formula  symmetry  method  electron density of states mass [m_e]  effective density of conduction states at 300 K [per cm³]  distance to the next conduction band [eV]  hole mass [m_e]  hole density of states mass [m_e]  effective density of valence states at 300 K [per cm³]
Li3SmDy2S6  C2/m  r2SCAN  1.2  3.2e+19  0.61  0.96  2.6  1.1e+20
La₂O₂(O₂)  #38  r2SCAN  0.90  2.1e+19  1.26  1.5  1.5  4.7e+19